DFT results

Tl₂MnCl₅ [P4/mmm, tetragonal] by r2SCAN+U+rVV10 => density 4.72 g/cm³, energy above competing phases 65 meV/atom
CaRh₂Si₂ [I4/mmm, tetragonal] by r2SCAN+rVV10 => density 6.10 g/cm³, energy above competing phases -122 meV/atom, cohesive energy 5.74 eV/atom, states at Fermi level 0.28 per eV per atom
HfTcH [P4/mmm, tetragonal] by r2SCAN meta-GGA => density 12.35 g/cm³, energy above competing phases 59 meV/atom, states at Fermi level 0.21 per eV per atom
CuBO₃ [R-3c, rhombohedral] by r2SCAN meta-GGA => density 4.79 g/cm³, energy above competing phases 95 meV/atom, cohesive energy 5.25 eV/atom
NbClF₃ [C2/m, monoclinic] by r2SCAN+rVV10 => density 3.68 g/cm³, energy above competing phases 25 meV/atom, cohesive energy 5.00 eV/atom
CoPd₄ [I4/m, tetragonal] by r2SCAN meta-GGA => density 11.15 g/cm³, cohesive energy 4.22 eV/atom
Rb₂NiF₆ [Fm-3m, cubic] by r2SCAN+rVV10 => density 4.00 g/cm³, energy above competing phases -113 meV/atom, cohesive energy 3.85 eV/atom
Cs₂PdI₃Cl [Amm2, orthorhombic] by r2SCAN+rVV10 => density 4.20 g/cm³, energy above competing phases 42 meV/atom, cohesive energy 2.93 eV/atom
HfIrSn [P-62m, hexagonal] by r2SCAN meta-GGA => density 14.28 g/cm³, cohesive energy 6.33 eV/atom, states at Fermi level 0.17 per eV per atom
MgZnAsI [P3m1, trigonal] by PBE+D3(BJ) => density 4.253 g/cm³, mean distance to the nearest neighbour 2.557 Å, lattice constant a 4.196 Å, lattice constant c 7.464 Å, mean distance from the Mg site to its first shell of neighbours 2.504 Å
SrPtH4 [Immm] by r2SCAN meta-GGA => density 6.44 g/cm³, cohesive energy 3.42 eV/atom
rock-salt NaF [Fm-3m, cubic], -3% [110] uniaxial strain by GGA-PBEsol => density 2.847 g/cm³, mean distance to the nearest neighbour 2.296 Å, shortest distance from F to its first shell of neighbours 2.296 Å, longest distance from F to its first shell of neighbours 2.324 Å, mean transverse strain 0.784 %; vs measured: unstrained NaF (villiaumite, Fm-3m): density = 2.78 g/cm³
CaHfO₃ [Cmcm, orthorhombic] by r2SCAN+rVV10 => density 7.19 g/cm³, energy above competing phases 61 meV/atom, cohesive energy 7.14 eV/atom
AgRuO₃ [Fd-3m, cubic] by r2SCAN meta-GGA => density 6.63 g/cm³, cohesive energy 4.30 eV/atom, states at Fermi level 0.13 per eV per atom
KAlS₂ [P-43m, cubic] by r2SCAN meta-GGA => density 1.70 g/cm³, cohesive energy 3.96 eV/atom
barytocalcite Ba₀.₅Ca₀.₅CO₃ by r2SCAN meta-GGA => density 3.70 g/cm³, energy above competing phases -3 meV/atom, cohesive energy 6.08 eV/atom; vs measured: density = 3.65 g/cm³ (barytocalcite, calculated from X-ray cell)
Dy₃Hg₃Sn₂ [Cmcm, orthorhombic] by r2SCAN meta-GGA => density 11.06 g/cm³, states at Fermi level 0.437 per eV per atom
BaTm2S4 [Pnma] by HSE06 hybrid DFT => density 5.75 g/cm³, energy above competing phases -68 meV/atom; vs measured: density = 5.75 g/cm³ (CaFe2O4 type, X-ray density)
HgAl₂O₄ [Pnnm, orthorhombic] by r2SCAN meta-GGA => density 6.95 g/cm³, energy above competing phases -6 meV/atom, cohesive energy 5.20 eV/atom
ScAl₂Cr₃S₈ [R-3m, rhombohedral] by r2SCAN meta-GGA => density 3.23 g/cm³, energy above competing phases 35 meV/atom, cohesive energy 4.50 eV/atom, states at Fermi level 0.35 per eV per atom
Li₂Pd₃Ag [P-3m1, trigonal] by r2SCAN meta-GGA => density 8.41 g/cm³, energy above competing phases 28 meV/atom, cohesive energy 3.35 eV/atom, states at Fermi level 0.38 per eV per atom
AgPt₂Se₃ [P-3m1, trigonal] by r2SCAN+rVV10 => density 10.00 g/cm³, energy above competing phases -13 meV/atom, cohesive energy 4.28 eV/atom
InOBr [Pmmn, orthorhombic] by vdW-DF3-opt2 => density 5.43 g/cm³, energy above competing phases -1 meV/atom
MgPtSi [P21/c] by r2SCAN meta-GGA => density 8.33 g/cm³, energy above competing phases 30 meV/atom, cohesive energy 4.76 eV/atom, states at Fermi level 0.17 per eV per atom